First-principles data

ordered YSi0.25Ge0.75 in #8; WC; density of states within about 0.4 eV of the Fermi energy: 0.526 states/eV per atom